DFT results

- LiCeO2 in P2_1/c: r²SCAN+U and HSE06 static dielectric constant 21.3
- DySI in Pmmn: r²SCAN and r²SCAN+rVV10 static dielectric constant 9.2